DFT results

Formula & Symmetry & Functional & Remark & Volume of the unit cell [Å³] & Number of atoms in the cell \\
\hline
B₂NP & #187 & GFN1-xTB (tight binding) & doubtful: it relaxed to a cell whose proportions differ from the given one's by over 8% & 46.97 & 4 \\